Within SevenNet-0 (machine-learned potential), Li₃AgO₃ (P4₂/mnm) is found to have a unit cell volume (Z = 4) of 310.5 Å³ and a volume per atom of 11.09 Å³.